Computed values

Within PET-OMAD-S (machine-learned potential), InAlN2 (space group Pmn21) is found to have a volume of the unit cell of 102.0 Å³, a number of formula units Z of 2 and a volume per atom of 12.75 Å³.
Ga2SeS (space group Pmn21) was studied in PBEsol, where its volume of the unit cell equals 169.0 Å³, its number of formula units Z equals 2 and its volume per atom equals 21.12 Å³.
Within SCAN, TiP-type MoC is found to have a volume of the conventional unit cell (8 atoms) of 83.04 Å³.
Within PBE0, CsRb2(BH4)3 (space group Imm2) is found to have a cell volume of 624.2 Å³ and a number of formula units Z of 2.
Within HSE06, HfNbC (space group Fmmm) is found to have a volume of the conventional unit cell of 327.8 Å³ and a number of formula units Z of 8.
Within r2SCANh, CaVO2 (space group R-3m) is found to have a unit cell volume (hexagonal axes) of 137.9 Å³, a number of atoms in the cell of 12 and a volume per atom of 11.49 Å³.
Within r²SCAN, Sr2UO5 (space group P21/c) is found to have a cell volume V (32 atoms) of 520.3 Å³ and a volume per atom of 16.26 Å³.
Ba2MnBi2 (space group Ibam) was studied in r2SCAN+rVV10, where its conventional cell volume (20 atoms) equals 756.2 Å³ and its volume per atom equals 37.81 Å³.
In3Ga2P3Sb2 (space group Cm) was studied in PET-MAD-S 1.6 (machine-learned potential), where its unit cell volume (20 atoms) equals 538.9 Å³.
LaTa2Ru3 (space group P4/mmm) was studied in r²SCAN, where its unit cell volume (6 atoms) equals 107.5 Å³ and its volume per atom equals 17.92 Å³.
Y15Si9C (space group P63mc) was studied in r²SCAN, where its conventional cell volume (Z = 2) equals 1197 Å³.
Within r²SCAN, BaPt3Cu2 (space group P6/mmm) is found to have a unit-cell volume of 108.2 Å³ and a number of formula units Z of 1.
Within PBEsol, RuPd (space group P4/mmm) is found to have a conventional cell volume (Z = 1) of 27.78 Å³ and a volume per atom of 13.89 Å³.
pyrargyrite (Ag3SbS3) was studied in r²SCAN, where its unit-cell volume (hexagonal axes) equals 958.4 Å³ and its number of atoms in the cell equals 42.
Within HSE06, AgMgF3 (space group R-3) is found to have a unit cell volume (hexagonal axes) of 411.9 Å³, a number of formula units Z of 6 and a volume per atom of 13.73 Å³.
Within r2SCAN+D3(BJ), alpha-ThSi2-type LaSi2 is found to have a cell volume (Z = 4) of 257.3 Å³.
Within SevenNet-0 (machine-learned potential), Ba3HfO5 (space group I4/mcm) is found to have a unit cell volume (36 atoms) of 699.4 Å³.
Li2TaNbO6 (space group R3) was studied in PET-OMat-S (machine-learned potential), where its cell volume V (hexagonal axes, 30 atoms) equals 327.9 Å³.
Within MS-B86bl, Hf2Nb3Pt (space group R-3m) is found to have a volume of the conventional unit cell (hexagonal axes) of 338.7 Å³, a number of atoms in the cell of 18 and a volume per atom of 18.82 Å³.
CrNiAs (space group F-43m) was studied in r²SCAN, where its conventional cell volume equals 175.6 Å³, its number of formula units Z equals 4 and its volume per atom equals 14.63 Å³.
CaSnS2 (space group P4/mmm) was studied in r²SCAN, where its volume of the unit cell (Z = 1) equals 95.65 Å³.
NaLaHf2O6 (space group P4/mmm) was studied in SevenNet-0 (machine-learned potential), where its volume of the unit cell (Z = 1) equals 138.6 Å³ and its volume per atom equals 13.86 Å³.
InAlS3 (space group C2/m) was studied in r2SCAN+D3(BJ), where its volume of the conventional unit cell equals 462.5 Å³ and its number of formula units Z equals 4.
Within PET-OMat-S (machine-learned potential), BaTiPCl (space group R3m) is found to have a volume of the conventional unit cell (hexagonal axes) of 300.6 Å³ and a number of formula units Z of 3.